TbBi2O4Br [P4/mmm, #123], at 600 K by DFT (r2SCAN) => 100 × F_cubic/F_harmonic at classical thermal displacements 21, percent of heat-carrying phonon scattering due to four-phonon processes 17, tunnelling contribution as a percentage of thermal conductivity 9
K2Be(C2O4)2 [Pnma], at 300 K by DFT (r2SCAN) => 100 × F_cubic/F_harmonic at classical thermal displacements 14
cobalt chromium oxide CoCrO4 [Cmcm, #63], at 300 K by r2SCAN+U => 100 × F_cubic/F_harmonic at classical thermal displacements 14, percent of heat-carrying phonon scattering due to four-phonon processes 6, tunnelling contribution as a percentage of thermal conductivity 3
MnVO(PO4) [P-1, #2], at 600 K by r2SCAN+U => 100 × F_cubic/F_harmonic at classical thermal displacements 20, percent of heat-carrying phonon scattering due to four-phonon processes 11, tunnelling contribution as a percentage of thermal conductivity 15
barium magnesium titanium nitride BaMg3TiN4 [Cm, #8], at 600 K by DFT (r2SCAN) => 100 × F_cubic/F_harmonic at classical thermal displacements 21, percent of heat-carrying phonon scattering due to four-phonon processes 9, tunnelling contribution as a percentage of thermal conductivity 10
cesium gold sulfide CsAuS3 [C2/c, #15], at 300 K by r2SCAN+rVV10 => 100 × F_cubic/F_harmonic at classical thermal displacements 22, percent of heat-carrying phonon scattering due to four-phonon processes 16, tunnelling contribution as a percentage of thermal conductivity 14
barium calcium ruthenium oxide Ba3CaRu2O9 [P-3m1, #164], at 300 K by DFT (r2SCAN) => 100 × F_cubic/F_harmonic at classical thermal displacements 15, percent of heat-carrying phonon scattering due to four-phonon processes 9, tunnelling contribution as a percentage of thermal conductivity 8
palladium aluminum chromium sulfide PdAlCr4S8 [I-4m2, #119], at 300 K by DFT (r2SCAN) => 100 × F_cubic/F_harmonic at classical thermal displacements 17, percent of heat-carrying phonon scattering due to four-phonon processes 4, tunnelling contribution as a percentage of thermal conductivity 2